We ran rev-vdW-DF2 on CIP in Pmmn and found that its E_f is 0.86 eV atom⁻¹. We ran SevenNet-l3i5 (machine-learned potential) on rhombohedral NbMoSi3C5 in R3m and found that its E_f is 0.07 eV atom⁻¹. We ran r2SCAN+rVV10 on monoclinic ZrSe2S in P21/m and found that its E_f is -1.33 eV atom⁻¹. When cubic ZrAg3S4 in P-43m is calculated with LDA, the E_f is -0.55 eV atom⁻¹. When orthorhombic RbMgInO3 in Cmcm is calculated with r2SCAN, the E_f is -2.08 eV atom⁻¹. When Sn3GeS4 in R3 is calculated with r2SCANh, the E_f is -0.38 eV atom⁻¹. We ran r2SCAN on hexagonal Sr2CuAsTe in P63/mmc and found that its E_f is -1.33 eV atom⁻¹. We ran r2SCAN on hexagonal Y3Ga4Ge2 in P-62m and found that its E_f is -0.65 eV atom⁻¹. When triclinic Rb2PbHfSe4 in P-1 (P-1 order) is calculated with PET-MAD-S 1.6 (machine-learned potential), the E_f is -1.36 eV atom⁻¹. We ran rev-vdW-DF2 on SnTe2 in P-3m1 and found that its E_f is -0.13 eV atom⁻¹. When IrSi3 in P63mc is calculated with optB88-vdW, the E_f is 0.19 eV atom⁻¹. When orthorhombic VRhAs in Pnma is calculated with r2SCAN, the E_f is -0.62 eV atom⁻¹. We ran r2SCAN on monoclinic Ni8Ge2Si in C2/m and found that its E_f is -0.25 eV atom⁻¹. Measurements on Al4C3 (R-3m) find a formation enthalpy of -209 kJ/mol (298 K). We ran r2SCAN+D4 on rhombohedral aluminium carbide and found that its E_f is -0.23 eV atom⁻¹. We ran PBEsol on CdScAu2Si2 in P-6m2 and found that its E_f is -0.48 eV atom⁻¹. When hexagonal Mg2RhAl in P63/mmc is calculated with PBEsol, the E_f is -0.46 eV atom⁻¹. When ZrNiCu2 in Cm is calculated with r2SCAN, the E_f is -0.24 eV atom⁻¹. We ran r2SCAN on rhombohedral Ca2Au15Sn2 in R-3m and found that its E_f is -0.28 eV atom⁻¹. We ran r2SCAN+rVV10 on Zn3SbTe2 in Imm2 and found that its E_f is -0.29 eV atom⁻¹. We ran r2SCAN on CrAu6Ga in Fmmm and found that its E_f is -0.06 eV atom⁻¹. Experimentally, SiO2 (low-quartz, P3121) has a formation enthalpy of -910.6 kJ/mol (298 K). When orthorhombic SiO2 (silicon dioxide) in Ibam is calculated with HSE06 (remark: doubtful: it includes the strain energy of another functional's geometry), the E_f is -2.92 eV atom⁻¹. We ran r2SCAN on orthorhombic SrCaAl in Pnma and found that its E_f is -0.15 eV atom⁻¹. We ran r2SCAN on BaCuSn3 in I4mm and found that its E_f is -0.42 eV atom⁻¹. We ran PBEsol on hexagonal ZrCoSn in P-62m and found that its E_f is -0.56 eV atom⁻¹. We ran r2SCAN on UNiB4 in I4/mmm and found that its E_f is -0.53 eV atom⁻¹. When trigonal K2ScInO4 in P-3m1 (1 + 1 superlattice) is calculated with RPA@r2SCAN, the E_f is -2.45 eV atom⁻¹. When hexagonal Ca2AuAs2 in P-6m2 is calculated with r2SCAN, the E_f is -0.97 eV atom⁻¹. When orthorhombic Sc3P2Se in Immm is calculated with OFR2, the E_f is -1.72 eV atom⁻¹. When Dy4BIBr4 in C2/m is calculated with r2SCAN+rVV10, the E_f is -1.58 eV atom⁻¹. We ran PBEsol on rhombohedral In7N3Sb4 in R3 and found that its E_f is 0.12 eV atom⁻¹. We ran BLYP on Ag2CuSiTe4 in I-42m (remark: doubtful: it includes the strain energy of another functional's geometry) and found that its E_f is 0.00 eV atom⁻¹. We ran r2SCANh on orthorhombic AuGaS2 in Fdd2 and found that its E_f is -0.50 eV atom⁻¹.